Calculated properties

Compound	Symmetry	Theory	Remark	Enthalpy of formation [eV per atom]	experimental value
titanium carbide (Ti2C)	Pbcn	r²SCAN	-	-0.7	-
CaMgIr2Ga2 intermetallic	P-3m1	r²SCAN	-	-0.6	-
Co2Ni3Pt2 intermetallic	C2/m	r²SCAN	-	-0.1	-
cesium thallium plutonium chloride (CsTlPu2Cl8)	P2/m	r²SCAN+U	-	-2.2	-
vanadium ruthenium germanide (V2Ru3Ge2)	R3m	r²SCAN	-	-0.4	-
CaTi(BO3)2	R-3	r²SCAN	-	-3.0	-
SrPS4	P-1	r²SCAN+rVV10	-	-1.1	-
SrPd2Au3 intermetallic	P6/mmm	r²SCAN	-	-0.5	-
CaMgSn5	Cmmm	r²SCAN	-	-0.1	-
CsLi3Ba4As3	P-6m2	r²SCAN+rVV10	-	-0.9	-
V4Ga3 intermetallic	I4/mmm	r²SCAN	-	-0.2	-
CsF8H2Tc	P-1	r²SCAN	-	-2.3	-
rubidium gold oxide (Rb3AuO)	Pnma	r²SCAN	-	-0.8	-
MgAuCu2 intermetallic	I4/mmm	HSE06	-	-0.2	-
Hf4Pt3Pd intermetallic	Pm	LDA	-	-1.0	-
EuVO4	I41/amd	r²SCAN+D3	-	-3.0	-
Cr4Li2O13Si4	P-1	r²SCAN+U	-	-2.6	-
titanium molybdenum germanide (TiMo2Ge6)	C222	r²SCAN	-	-0.2	-
AlO12Ti3YZn3	R-3	r²SCAN	-	-2.9	-
AlAs3In3Sb	R3m	MACE-MPA-0 (machine-learned potential)	-	-0.2	-
c-O2Zr	-	r²SCAN	-	-3.7	O2Zr (monoclinic, P21/c): formation enthalpy = -258.5 kcal/mol (298 K)
cesium cerium iodide (Cs2CeI6)	P-3m1	SOGGA11	doubtful: it includes the strain energy of another functional's geometry	-1.0	-
AuGeSnTe3	P21/m	r²SCAN+rVV10	-	-0.1	-
C17H14FIO2S	P-1	r²SCAN+rVV10	-	-0.1	-